DFT results

- Sr2CoO4 (space group Cmce, no. 64): r2SCAN+U field gradient Vzz (Sr) -1.18 ×10²¹ V/m², field gradient's asymmetry (Sr) 0.00, quadrupole coupling size (Sr) 8.73 MHz, highest NQR line (Sr) 1.46 MHz, field gradient Vzz (Co) 9.51 ×10²¹ V/m², field gradient's asymmetry (Co) 0.35
- SrSnSi (space group C2/m, no. 12): r2SCAN meta-GGA field gradient Vzz (Sr) 1.72 ×10²¹ V/m², field gradient's asymmetry (Sr) 0.30, quadrupole coupling size (Sr) 12.7 MHz, highest NQR line (Sr) 2.09 MHz, field gradient Vzz (Sn) -12.0 ×10²¹ V/m², field gradient's asymmetry (Sn) 0.41
- La2IrCu3Sn4 (space group P-4m2): r2SCAN meta-GGA field gradient Vzz (La) -2.89 ×10²¹ V/m², field gradient's asymmetry (La) 0.06, quadrupole coupling size (La) 14.4 MHz, highest NQR line (La) 3.08 MHz
- Ba2NiPdN (space group P4/mmm, no. 123): r2SCAN meta-GGA field gradient Vzz (Ba) -21.8 ×10²¹ V/m², field gradient's asymmetry (Ba) 0.96, quadrupole coupling size (Ba) 124 MHz, highest NQR line (Ba) 71.1 MHz, field gradient Vzz (Ni) -2.87 ×10²¹ V/m², field gradient's asymmetry (Ni) 0.00
- Fe2TcBr8 (space group C2/m): r2SCAN+U+rVV10 field gradient Vzz (Fe) 15.7 ×10²¹ V/m², field gradient's asymmetry (Fe) 0.16, field gradient Vzz (Tc) -2.10 ×10²¹ V/m², field gradient's asymmetry (Tc) 0.53, quadrupole coupling size (Tc) 6.57 MHz, highest NQR line (Tc) 1.07 MHz
- KSc2InS4 (space group P-6m2, no. 187): r2SCAN meta-GGA field gradient Vzz (K) -3.15 ×10²¹ V/m², field gradient's asymmetry (K) 0.00, quadrupole coupling size (K) 4.60 MHz, highest NQR line (K) 2.30 MHz, field gradient Vzz (Sc) 0.37 ×10²¹ V/m², field gradient's asymmetry (Sc) 0.00
- Sr2Ag4AuZn3 (space group P-4m2): r2SCAN meta-GGA field gradient Vzz (Sr) 0.48 ×10²¹ V/m², field gradient's asymmetry (Sr) 0.20, quadrupole coupling size (Sr) 3.58 MHz, highest NQR line (Sr) 0.594 MHz
- Ni8ZnSi2 (space group C2/m): r2SCAN meta-GGA field gradient Vzz (Zn) -2.32 ×10²¹ V/m², field gradient's asymmetry (Zn) 0.21, quadrupole coupling size (Zn) 6.84 MHz, highest NQR line (Zn) 2.03 MHz, field gradient Vzz (Si) 2.17 ×10²¹ V/m², field gradient's asymmetry (Si) 0.76